Simulation summary

crystal, method, remark, work of separation [J/m²]
tetragonal YSi2 (103)/orthorhombic SiSe2 (100), r2SCAN+rVV10, this method failed a lab check: work of separation, 0.285